hexagonal In₃Ir₂Ti₃ in P6̄2m, hexagonal; r2SCAN; DOS at the Fermi level (SOC included): 0.27 per eV per atom
orthorhombic MoZnTeO₆ in P2₁2₁2, orthorhombic; r2SCAN; (∂Eg/∂T)_V at room temperature: -0.97 meV/K; zero-point vibrational correction to the bandgap without lattice expansion: -550 meV; phonon-induced band gap shift at room temperature (fixed lattice, including zero-point motion): -729 meV
SrMgRuGa2 in P4/mmm, 99Ru Mössbauer spectrum; r2SCAN; δ(Ru) relative to metallic Ru: -0.21 mm/s; Ru Mössbauer quadrupole coupling constant e²qQ: 0.26 mm/s; ruthenium electric field gradient (Vzz): 3.37 ×10²¹ V/m²; EFG asymmetry (Ru): 0.00
tetragonal CoYSi in P4/nmm, tetragonal; revTPSS (remark: doubtful: it includes the strain energy of another functional's geometry); ΔHf: -0.81 eV per atom
Y2Sc4Te9 in P-3c1; r2SCAN+rVV10; B0: 52 GPa
LaScSn in P4/nmm; r2SCAN; resistivity × MFP, worst axis: 46.4 ×10⁻¹⁶ Ω m²; transport spin polarization Pt: 61 %
rhombohedral Mg₃GeO₅ in R3̄m, rhombohedral; r2SCAN; ΔHf: -2.66 eV per atom
monoclinic SbAs₃Te₆ in P2₁/m, monoclinic; r2SCAN+rVV10; shear elastic modulus: 8.7 GPa; modulus of elasticity: 23.3 GPa; negative ratio of transverse to axial strain: 0.34; volumetric mass density: 5.90 g/cm3; hydrostatic bulk modulus: 22.5 GPa; universal elastic anisotropy index: 13